Calculated properties

compound & space group & case & theory & remark & result \\
\hline
BiSiTe$_3$ & R-3, #148 & Si monovacancy & r2SCAN+rVV10 with HSE06 band edges & further charges may be stable & (+/0) CTL above the VBM 0.06 eV; donor ionization energy (+/0) 1.17 eV; (0/2−) CTL above the VBM 0.20 eV; (0/2−) CTL below the CBM 1.04 eV; (2−/3−) CTL above the VBM 1.05 eV; (2−/3−) CTL below the CBM 0.19 eV \\
ScInO$_3$ & R-3, #148 & interstitial H atom & HSE06 & - & (+/−) CTL above the VBM 4.19 eV; (+/−) CTL below the CBM 0.68 eV \\
La$_2$MoO$_6$ & I4$_1$/acd, #142 & Mo-on-La antisite defect & HSE06 & - & (3+/2+) CTL above the VBM 2.28 eV; (3+/2+) CTL below the CBM 1.72 eV; (2+/+) CTL above the VBM 2.56 eV; (2+/+) CTL below the CBM 1.44 eV; (+/0) CTL above the VBM 3.38 eV; donor ionization energy (+/0) 0.62 eV \\
hexagonal Y$_2$O$_2$S & P-3m1, #164 & S self-interstitial & r2SCAN with HSE06 band edges & further charges may be stable & (0/2−) CTL above the VBM 2.48 eV; (0/2−) CTL below the CBM 1.66 eV \\
monoclinic ZrO$_2$ & - & pair made of Ti at the Zr position and a Zr monovacancy & HSE06 & the host may rearrange around Ti_Zr–v_Zr(-2); Ti_Zr–v_Zr can rearrange into a lower defect & (2−/4−) CTL above the VBM 2.01 eV; (2−/4−) CTL below the CBM 3.20 eV \\
Zn$_2$Sn$_2$As$_3$N & C2, #5 & N monovacancy & HSE06 & further charges may be stable & (+/0) CTL above the VBM 0.28 eV; donor ionization energy (+/0) 0.00 eV \\
KNa$_2$YSi$_6$O$_{15}$ & Imma, #74 & O monovacancy, 8h site at (0, 0.12, 0.41) & DD-RSH-CAM & further charges may be stable & (2+/0) CTL above the VBM 5.84 eV; (2+/0) CTL below the CBM 3.75 eV \\
CdS & P6$_3$mc, #186 & P at the S position, 2a position with (x, y, z) = (0, 0, 0.19) & r2SCAN+rVV10 with HSE06 band edges & - & (2+/+) CTL above the VBM 0.26 eV; (2+/+) CTL below the CBM 1.93 eV; acceptor ionization energy (0/−) 1.03 eV; (0/−) CTL below the CBM 1.16 eV \\
BaSi2-type BaGe$_2$ & - & Ga at the Ge position, 4c site (0.42, 0.25, 0.59) & r2SCAN with HSE06 band edges & - & acceptor ionization energy (0/−) 0.26 eV; (0/−) CTL below the CBM 0.73 eV \\
WMoO6 & Amm2 & Cl on O's site, site 4e at 0.5 0.24 0.34 & HSE06 & further charges may be stable & (+/0) CTL above the VBM 2.29 eV; donor ionization energy (+/0) 0.44 eV \\
3R-WSe$_2$ & R3m, #160 & Se-on-W antisite defect & r2SCAN+rVV10 with HSE06 band edges & - & (+/0) CTL above the VBM 0.03 eV; donor ionization energy (+/0) 1.51 eV; acceptor ionization energy (0/−) 0.75 eV; (0/−) CTL below the CBM 0.80 eV; (−/2−) CTL above the VBM 1.26 eV; (−/2−) CTL below the CBM 0.29 eV \\
Sr$_3$Ga$_2$O$_6$ & I4/mmm, #139 & Li at the Sr position, 4e Wyckoff site, (x, y, z) = (0, 0, 0.18) & DD-RSH-CAM & further charges may be stable & acceptor ionization energy (0/−) 1.39 eV; (0/−) CTL below the CBM 2.95 eV \\